First-principles data

[r2SCAN meta-GGA] Ba4Al5 (P-3m1, trigonal): cell volume = 287.0 Å³, number of atoms in the cell = 9
[GGA-PBEsol] BAlN2 (Pmn21): cell volume = 64.00 Å³, number of formula units Z = 2
[rev-vdW-DF2] ScGe2SbSe5 (P3m1, trigonal): cell volume V = 217.1 Å³, number of formula units Z = 1
[r2SCAN meta-GGA] Ca2RhAl (R3m, rhombohedral): unit cell volume (hexagonal axes) = 346.6 Å³, number of formula units Z = 3
[PBE+D3(BJ)] ZnAl2SnO6 (P-3m1): unit cell volume (Z = 1) = 113.3 Å³
[PET-OMat-S (machine-learned potential)] Ge3C (P3m1, trigonal): unit cell volume (8 atoms) = 141.2 Å³, volume per atom = 17.65 Å³
[GGA-PBE] PtRuNi2Si4 (Pm, monoclinic): unit cell volume = 107.5 Å³, number of atoms in the cell = 8, volume per atom = 13.43 Å³
[r2SCAN meta-GGA] NbPd8 (I4/mmm, tetragonal): volume of the unit cell = 272.0 Å³, number of formula units Z = 2
[HSE06 hybrid DFT] CsNa3S10 (P21/c, monoclinic): volume of the unit cell = 779.0 Å³, number of atoms in the cell = 28, volume per atom = 27.82 Å³
[GGA-PBEsol] TiW2 (I4/mmm, tetragonal): conventional cell volume (Z = 2) = 93.58 Å³, volume per atom = 15.60 Å³
[GGA-PBEsol] H4NF (P63mc, hexagonal): unit cell volume = 117.4 Å³, number of formula units Z = 2
[SOGGA] HfZrZnGa (F222): unit cell volume = 280.9 Å³, number of formula units Z = 4
[r2SCAN meta-GGA] YAg3F7 (Cm, monoclinic): volume of the conventional unit cell = 332.4 Å³, number of atoms in the cell = 22
[r2SCAN meta-GGA] BaZrN2 (R-3m, rhombohedral): unit-cell volume (hexagonal axes) = 191.1 Å³, number of atoms in the cell = 12
[r2SCAN+rVV10] K2HgSnSe4 (I-42m, tetragonal): cell volume V = 448.5 Å³, number of atoms in the cell = 16, volume per atom = 28.03 Å³
[GGA-PBEsol] ZrAg3 (P4/nmm): unit-cell volume (Z = 2) = 143.7 Å³
[vdW-DF-C09] γ-MgH2 (Pbcn): unit cell volume = 119.9 Å³, number of atoms in the cell = 12
[r2SCAN meta-GGA] Sc3NiZn2 (P4/mmm): volume of the conventional unit cell = 104.7 Å³, number of atoms in the cell = 6
[r2SCAN meta-GGA] Mg2Ag3Au2 (C2/m): cell volume (14 atoms) = 244.0 Å³
[HSE06+D3(BJ)] V8Te3Se (I4mm, tetragonal): cell volume V = 386.1 Å³, number of formula units Z = 2
[TM] δ-AuSn: unit cell volume = 89.60 Å³, number of formula units Z = 2, volume per atom = 22.40 Å³
[DFT-LDA] ScSI (Pmmn, orthorhombic): cell volume V (6 atoms) = 164.2 Å³
[optB88-vdW] YSn3N4 (P63/mmc, hexagonal): conventional cell volume = 243.8 Å³, number of formula units Z = 2
[GGA-PBEsol] AlTaO4 (P-421m, tetragonal): volume of the unit cell (Z = 2) = 127.6 Å³
[r2SCAN meta-GGA] GaSb (Pm-3m, cubic): cell volume (2 atoms) = 46.09 Å³
[r2SCAN+D3(BJ)] ScBi2AsSe4Te2 (Cm): conventional cell volume = 563.9 Å³, number of formula units Z = 2
[PET-OMAD-S (machine-learned potential)] RbBe2BO3F2 (R32, rhombohedral): volume of the unit cell (hexagonal axes, Z = 3) = 341.3 Å³
[r2SCAN+U] CuNiRu2O6 (R3, rhombohedral): unit cell volume (hexagonal axes) = 309.0 Å³, number of atoms in the cell = 30, volume per atom = 10.30 Å³
[GGA-PBEsol] NiAgIn (F-43m, cubic): unit cell volume = 214.6 Å³, number of atoms in the cell = 12
[r2SCAN meta-GGA] FePt2Zn (P4/mmm, tetragonal): volume of the conventional unit cell = 56.55 Å³, number of atoms in the cell = 4
[SevenNet-l3i5 (machine-learned potential)] TiV2Ga4 (I4/mmm, tetragonal): unit cell volume = 211.1 Å³, number of formula units Z = 2
[r2SCAN meta-GGA] ScMgGe (P63/mmc, hexagonal): unit-cell volume = 113.4 Å³, number of atoms in the cell = 6